Computed values

Mo1 S1 Te1 (space group R3m)
functional: r2SCAN+rVV10
Mo 4d electron count per atom (filled states): 5.3
normalized first moment of the occupied Mo 4d projected density of states about the VBM: -3.12 eV
Te 5s electron count per atom (filled states): 1.8
normalized first moment of the occupied Te 5s projected density of states about the VBM: -11.80 eV
Te 5p electron count per atom (filled states): 4.0
normalized first moment of the occupied Te 5p projected density of states about the VBM: -3.72 eV

stannous selenide (space group R3m)
functional: r2SCAN+rVV10
Sn 5s electron count per atom (filled states): 1.9
normalized first moment of the occupied Sn 5s projected density of states about the VBM: -6.32 eV
Sn 5p electron count per atom (filled states): 1.8
Se 4p electron count per atom (filled states): 4.5
normalized first moment of the occupied Se 4p projected density of states about the VBM: -3.59 eV